Calculated properties

Li2MnUCl8 (P2/m)
functional: r2SCAN+U+rVV10
hole mass (along c): 18 m_e
hole mass (along b): 24 m_e

Ca2MgSe3 (Immm)
functional: r2SCAN
hole mass (along b): 0.56 m_e
hole mass (along c): 0.98 m_e
hole mass (along a): 0.99 m_e

In2Li3O6Tl (C2/m)
functional: r2SCAN
hole mass (at 2° from c): 1.7 m_e
hole mass (at 2° from the normal to the bc plane): 3.0 m_e
hole mass (along b): 3.3 m_e

F4LaRb (P4/mmm)
functional: r2SCAN
hole mass (in the ab plane): 2.7 m_e

C5H4O3N2 (Cmc2_1)
functional: r2SCAN+rVV10
hole mass (along c): 4.9 m_e
hole mass (along b): 22 m_e

CdF6Mo (R-3)
functional: r2SCAN+U
hole mass (in the ab plane): 8.0 m_e
hole mass (along c): 10 m_e

aluminum arsenate (Cmmm)
functional: r2SCAN
hole mass (along a): 1.1 m_e
hole mass (along b): 1.4 m_e
hole mass (along c): 1.8 m_e

Mo2O6Sc (P2_1)
functional: r2SCAN+U
hole mass (along a): 0.62 m_e
hole mass (along b): 3.8 m_e

Cd2Li2PSb (R3m)
functional: r2SCAN
hole mass (in the ab plane): 0.22 m_e
hole mass (along c): 1.1 m_e

C15H14N2O (P-1)
functional: r2SCAN+rVV10
hole mass (at 6° from b): 4.8 m_e
hole mass (at 6° from c): 14 m_e

BaPb3Te4 (Cmmm)
functional: r2SCAN+rVV10
hole mass (along c): 0.45 m_e
hole mass (along b): 0.56 m_e
hole mass (along a): 0.59 m_e

F4FeH12N3O6P2 (P2_1/m)
functional: r2SCAN+U+rVV10
hole mass (along b): 1.4 m_e

F8Mn3Tl2 (C2/m)
functional: r2SCAN+U
hole mass (along c): 3.3 m_e
hole mass (along b): 5.9 m_e

Nb2O9Sr4 (P6_3/m)
functional: r2SCAN
hole mass (in the ab plane): 4.0 m_e
hole mass (along c): 16 m_e

BiNpBr6 (C2/m)
functional: r2SCAN+rVV10
hole mass (along [10−1]): 0.61 m_e
hole mass (along [101]): 16 m_e
hole mass (along b): 48 m_e

Nd2Zr2O5S2 (I4/mmm)
functional: r2SCAN
hole mass (in the ab plane): 0.48 m_e

Br5CdKRb2 (I4/mcm)
functional: r2SCAN+rVV10
hole mass (in the ab plane): 3.9 m_e
hole mass (along c): 7.9 m_e

MgO6Si2Sr (C2/c)
functional: r2SCAN
hole mass (at 20° from the normal to the ab plane): 3.2 m_e
hole mass (along b): 7.8 m_e
hole mass (at 20° from a): 8.5 m_e

Cs3PaSe6Sr2 (C2/m)
functional: r2SCAN+rVV10
hole mass (at 3° from a): 2.3 m_e
hole mass (along b): 2.7 m_e
hole mass (at 3° from the normal to the ab plane): 3.7 m_e

Cs4F8K3Na (R-3m)
functional: r2SCAN
hole mass (in the ab plane): 12 m_e
hole mass (along c): 8.7 m_e

BaO11P4 (P2_1/c)
functional: r2SCAN
hole mass (at 11° from [10−1]): 34 m_e

CrF6LiSn (P312)
functional: r2SCAN+U
hole mass (in the ab plane): 3.0 m_e
hole mass (along c): 1.4 m_e

F6HgSr (R-3m)
functional: r2SCAN
hole mass (in the ab plane): 2.5 m_e
hole mass (along c): 1.0 m_e

Na2MgSi5O12 (P2/c)
functional: r2SCAN
hole mass (at 23° from the normal to the bc plane): 5.8 m_e
hole mass (at 3° from [10−1]): 19 m_e